When SrTaN2 (R-3m) is calculated with r2SCAN meta-GGA, the net spin moment is 0.00 μ_B/atom. We ran r2SCAN meta-GGA on hexagonal CePdZn intermetallic (P-62m, No. 189) and found that its net spin moment is 0.00 μ_B/atom.